Computed values

## Au2PuCl6 (space group C2/c)
r2SCAN+rVV10 results
magnetic polarization J: 0.20 T
degree of spin polarisation at the Fermi energy: 62 %

## La₂Sc₄Ge₃O₂ (space group I4/mmm)
r2SCAN meta-GGA results
magnetic polarization J: 0.083 T
degree of spin polarisation at the Fermi energy: 20 %

## FePdPtCu (space group I-4m2)
r2SCAN meta-GGA results
magnetic polarization J: 0.86 T
degree of spin polarisation at the Fermi energy: -43 %

## Ni₇Pt₅ (space group C2/m)
r2SCAN meta-GGA results
magnetic polarization J: 0.57 T
degree of spin polarisation at the Fermi energy: -66 %

## Ca2VF8 (space group C2/m)
r2SCAN+U results
magnetic polarization J: 0.081 T

## KV₂Br₈ (space group C2/m)
r2SCAN+U+rVV10 results
magnetic polarization J: 0.091 T
degree of spin polarisation at the Fermi energy: 100 %

## Mn₅Al (space group Cmmm)
r2SCAN meta-GGA results
magnetic polarization J: 0.28 T
degree of spin polarisation at the Fermi energy: -11 %

## FeZn₅ (space group Cm)
r2SCAN meta-GGA results
magnetic polarization J: 0.33 T
degree of spin polarisation at the Fermi energy: -33 %